We ran r²SCAN on HfZr7 [Immm] and found that its imaginary part of the interband dielectric function at 3 eV is 17 and its imaginary part of the interband dielectric function at 5 eV is 7.2. When Y$_2$Ru$_5$InSi$_2$ [P4/mbm] is calculated with r²SCAN, the imaginary part of the interband dielectric function at 0.5 eV is 44, the imaginary part of the interband dielectric function at 0.75 eV is 24, the imaginary part of the interband dielectric function at 1 eV is 22, the imaginary part of the interband dielectric function at 1.25 eV is 16, the imaginary part of the interband dielectric function at 1.5 eV is 15 and the imaginary part of the interband dielectric function at 2 eV is 14. We ran r²SCAN on Sc$_3$FeC$_4$ [Immm] and found that its imaginary part of the interband dielectric function at 3 eV is 9.2 and its imaginary part of the interband dielectric function at 5 eV is 8.0. We ran r²SCAN on RhPdAgSn [F-43m] and found that its imaginary part of the interband dielectric function at 0.5 eV is 41, its imaginary part of the interband dielectric function at 0.75 eV is 18, its imaginary part of the interband dielectric function at 1 eV is 13, its imaginary part of the interband dielectric function at 1.25 eV is 13, its imaginary part of the interband dielectric function at 1.5 eV is 13 and its imaginary part of the interband dielectric function at 2 eV is 13. When La2AgZn4Si3 [P-4m2] is calculated with r²SCAN, the imaginary part of the interband dielectric function at 3 eV is 18 and the imaginary part of the interband dielectric function at 5 eV is 7.7. When LaRuSi$_2$ [P2$_1$/m] is calculated with r²SCAN, the imaginary part of the interband dielectric function at 0.5 eV is 35, the imaginary part of the interband dielectric function at 0.75 eV is 27, the imaginary part of the interband dielectric function at 1 eV is 17, the imaginary part of the interband dielectric function at 1.25 eV is 18, the imaginary part of the interband dielectric function at 1.5 eV is 18 and the imaginary part of the interband dielectric function at 2 eV is 16. We ran r²SCAN on Y$_3$Ga$_5$ [Cmcm] and found that its imaginary part of the interband dielectric function at 3 eV is 14 and its imaginary part of the interband dielectric function at 5 eV is 9.4. When BaMg$_2$Au$_4$Zn [R-3m] is calculated with r²SCAN, the imaginary part of the interband dielectric function at 3 eV is 6.4 and the imaginary part of the interband dielectric function at 5 eV is 4.1. When CaPtAl$_4$ [Cmcm] is calculated with r²SCAN, the imaginary part of the interband dielectric function at 3 eV is 16 and the imaginary part of the interband dielectric function at 5 eV is 5.8. When Pd$_8$BiP$_2$ [C2/m] is calculated with r²SCAN, the imaginary part of the interband dielectric function at 3 eV is 10 and the imaginary part of the interband dielectric function at 5 eV is 6.7. When LaCu$_4$Al$_2$ [I4/mmm] is calculated with r²SCAN, the imaginary part of the interband dielectric function at 0.5 eV is 52, the imaginary part of the interband dielectric function at 0.75 eV is 30, the imaginary part of the interband dielectric function at 1 eV is 25, the imaginary part of the interband dielectric function at 1.25 eV is 26, the imaginary part of the interband dielectric function at 1.5 eV is 26 and the imaginary part of the interband dielectric function at 2 eV is 22. We ran r²SCAN on Mg$_5$AuGa$_2$ [Pbam] and found that its imaginary part of the interband dielectric function at 0.5 eV is 161, its imaginary part of the interband dielectric function at 0.75 eV is 79, its imaginary part of the interband dielectric function at 1 eV is 55, its imaginary part of the interband dielectric function at 1.25 eV is 44, its imaginary part of the interband dielectric function at 1.5 eV is 37 and its imaginary part of the interband dielectric function at 2 eV is 22. We ran r²SCAN on ScTiSnC [P6$_3$mc] and found that its imaginary part of the interband dielectric function at 0.5 eV is 62, its imaginary part of the interband dielectric function at 0.75 eV is 43, its imaginary part of the interband dielectric function at 1 eV is 28, its imaginary part of the interband dielectric function at 1.25 eV is 22, its imaginary part of the interband dielectric function at 1.5 eV is 19 and its imaginary part of the interband dielectric function at 2 eV is 21. When NbRh4Al5 [P4/mmm] is calculated with r²SCAN, the imaginary part of the interband dielectric function at 0.5 eV is 51, the imaginary part of the interband dielectric function at 0.75 eV is 31, the imaginary part of the interband dielectric function at 1 eV is 29, the imaginary part of the interband dielectric function at 1.25 eV is 28, the imaginary part of the interband dielectric function at 1.5 eV is 24 and the imaginary part of the interband dielectric function at 2 eV is 17. When CaPt$_3$In$_2$ [P6/mmm] is calculated with r²SCAN, the imaginary part of the interband dielectric function at 0.5 eV is 19, the imaginary part of the interband dielectric function at 0.75 eV is 39, the imaginary part of the interband dielectric function at 1 eV is 45, the imaginary part of the interband dielectric function at 1.25 eV is 24, the imaginary part of the interband dielectric function at 1.5 eV is 19 and the imaginary part of the interband dielectric function at 2 eV is 14. When Ti$_3$SiN$_2$ [P6$_3$/mmc] is calculated with r²SCAN, the imaginary part of the interband dielectric function at 3 eV is 8.9 and the imaginary part of the interband dielectric function at 5 eV is 8.0. We ran r²SCAN on Eu3Pt7B2 [R-3m] and found that its imaginary part of the interband dielectric function at 3 eV is 11 and its imaginary part of the interband dielectric function at 5 eV is 6.4. When MnFeNiSi [F-43m] is calculated with r²SCAN, the imaginary part of the interband dielectric function at 3 eV is 15 and the imaginary part of the interband dielectric function at 5 eV is 10. We ran r²SCAN on Ca2Ir4Ge3As [P-4m2] and found that its imaginary part of the interband dielectric function at 0.5 eV is 70, its imaginary part of the interband dielectric function at 0.75 eV is 34, its imaginary part of the interband dielectric function at 1 eV is 28, its imaginary part of the interband dielectric function at 1.25 eV is 29, its imaginary part of the interband dielectric function at 1.5 eV is 30 and its imaginary part of the interband dielectric function at 2 eV is 17. When PdBr$_3$F [C2/m] is calculated with r²SCAN, the imaginary part of the interband dielectric function at 3 eV is 4.5 and the imaginary part of the interband dielectric function at 5 eV is 2.4. When PtAg$_6$Au$_5$ [C2/m] is calculated with r²SCAN, the imaginary part of the interband dielectric function at 0.5 eV is 94, the imaginary part of the interband dielectric function at 0.75 eV is 26, the imaginary part of the interband dielectric function at 1 eV is 9.8, the imaginary part of the interband dielectric function at 1.25 eV is 5.9, the imaginary part of the interband dielectric function at 1.5 eV is 5.2 and the imaginary part of the interband dielectric function at 2 eV is 7.0. We ran r²SCAN on LaY2Ni2 [C2/c] and found that its imaginary part of the interband dielectric function at 0.5 eV is 63, its imaginary part of the interband dielectric function at 0.75 eV is 48, its imaginary part of the interband dielectric function at 1 eV is 33, its imaginary part of the interband dielectric function at 1.25 eV is 29, its imaginary part of the interband dielectric function at 1.5 eV is 25 and its imaginary part of the interband dielectric function at 2 eV is 20. We ran r²SCAN on VFeCoZn [F-43m] and found that its imaginary part of the interband dielectric function at 3 eV is 21 and its imaginary part of the interband dielectric function at 5 eV is 7.6. We ran r2SCAN+rVV10 on AgSn$_2$Sb [R-3m] and found that its imaginary part of the interband dielectric function at 0.5 eV is 179, its imaginary part of the interband dielectric function at 0.75 eV is 84, its imaginary part of the interband dielectric function at 1 eV is 43, its imaginary part of the interband dielectric function at 1.25 eV is 46, its imaginary part of the interband dielectric function at 1.5 eV is 34 and its imaginary part of the interband dielectric function at 2 eV is 23. When Ca2Ag3Al5 [Ibam] is calculated with r²SCAN, the imaginary part of the interband dielectric function at 0.5 eV is 100, the imaginary part of the interband dielectric function at 0.75 eV is 44, the imaginary part of the interband dielectric function at 1 eV is 24, the imaginary part of the interband dielectric function at 1.25 eV is 14, the imaginary part of the interband dielectric function at 1.5 eV is 14 and the imaginary part of the interband dielectric function at 2 eV is 11. When TbPd2Ge [No. 62] is calculated with r²SCAN, the imaginary part of the interband dielectric function at 0.5 eV is 46, the imaginary part of the interband dielectric function at 0.75 eV is 36, the imaginary part of the interband dielectric function at 1 eV is 28, the imaginary part of the interband dielectric function at 1.25 eV is 27, the imaginary part of the interband dielectric function at 1.5 eV is 26 and the imaginary part of the interband dielectric function at 2 eV is 23. When Ti$_6$NbRh$_5$ [Immm] is calculated with r²SCAN, the imaginary part of the interband dielectric function at 3 eV is 17 and the imaginary part of the interband dielectric function at 5 eV is 12. When Mg$_2$Ni$_6$BC [Fm-3m] is calculated with r²SCAN, the imaginary part of the interband dielectric function at 0.5 eV is 54, the imaginary part of the interband dielectric function at 0.75 eV is 49, the imaginary part of the interband dielectric function at 1 eV is 34, the imaginary part of the interband dielectric function at 1.25 eV is 28, the imaginary part of the interband dielectric function at 1.5 eV is 16 and the imaginary part of the interband dielectric function at 2 eV is 14. We ran r²SCAN on NbGaAl2 [I-4m2] and found that its imaginary part of the interband dielectric function at 0.5 eV is 11, its imaginary part of the interband dielectric function at 0.75 eV is 11, its imaginary part of the interband dielectric function at 1 eV is 11, its imaginary part of the interband dielectric function at 1.25 eV is 12, its imaginary part of the interband dielectric function at 1.5 eV is 15 and its imaginary part of the interband dielectric function at 2 eV is 25. We ran r²SCAN on Ni4AuN [No. 15] and found that its imaginary part of the interband dielectric function at 3 eV is 12 and its imaginary part of the interband dielectric function at 5 eV is 5.3. We ran r²SCAN on Rh$_2$InP [Pmmn] and found that its imaginary part of the interband dielectric function at 3 eV is 12 and its imaginary part of the interband dielectric function at 5 eV is 9.0. When La2MgCBi [P4/mmm] is calculated with r2SCAN+rVV10, the imaginary part of the interband dielectric function at 0.5 eV is 8.2, the imaginary part of the interband dielectric function at 0.75 eV is 8.5, the imaginary part of the interband dielectric function at 1 eV is 11, the imaginary part of the interband dielectric function at 1.25 eV is 15, the imaginary part of the interband dielectric function at 1.5 eV is 11 and the imaginary part of the interband dielectric function at 2 eV is 11.